Calculated properties

We ran r2SCAN+rVV10 shifted to the HSE06 gap on RbKIn2Te4 in I422, #97 and found that its refractive index n (λ → ∞) is 2.60, its optical dielectric constant is 6.75, its real refractive index (589 nm) is 2.92, its zero-frequency electronic birefringence Δn(0) is 0.280, its birefringence value (Δn) at λ = 589 nm is 0.356 and its photon energy hν at the 1 per micron onset of direct absorption is 2.56 eV.

When Ti2V3B6 in Cmmm, #65 is calculated with r2SCAN, the ωp is 3.10 eV, the square root of the mean-square Fermi velocity is 3.73 ×10⁵ m/s, the interconnect figure of merit ρλ is 20.1 ×10⁻¹⁶ Ω m², the lowest plasma frequency ωp is 2.30 eV, the highest plasma frequency ωp in any direction is 3.54 eV and the ρ0λ along the best axis is 16.0 ×10⁻¹⁶ Ω m².

When the BaSnS2(010) surface in P21/c, #14 (top layer BaS, then Sn) is calculated with r2SCAN+rVV10, the direction-averaged surface stress (tensile positive) is 0.4 N/m.

Experimentally, ThC (Fm-3m) has a formation enthalpy of -29.6 kcal/mol, or -0.642 eV/atom (298.15 K, combustion calorimetry). When rock-salt ThC in Fm-3m is calculated with r2SCAN, corrected for spin-orbit coupling, the E_form is -0.44 eV atom⁻¹.

When the Tm3Ni6Al2(211) surface in Im-3m, #229 (top layer half a layer of Al, then Tm) is calculated with r2SCAN, the change in distance of the outermost Al atoms from the slab midplane on relaxation is -0.09 angstrom.

When FeAl6(100)/CoSi(110) is calculated with r2SCAN+rVV10, the work of separation is 2.95 J m⁻², the shortest nearest-neighbor distance across the interface is 2.28 angstrom and the contact potential Vc is -1.11 eV.

We ran GW (G0W0@HSE06) on CuHg2AlSe4 in I-4, #82 and found that its quasiparticle residue at the top of the valence band is 0.74 and its QP weight at the CBM is 0.79.

We ran r2SCAN shifted to the HSE06 gap on Na2Mo3Te3O16 in C2 and found that its photon energy hν at the 1 per micron onset of direct absorption is 3.85 eV, its computed energy difference ΔE (absorption onset minus band gap) is 0.13 eV, its photon energy hν at the 10 per micron onset of direct absorption is 4.32 eV, its linear absorption coefficient (direct transitions, 589 nm) is 0.00 per μm and its ideal solar conversion efficiency of a 0.5 micron thick PV cell without phonon-assisted absorption is 0.2 %.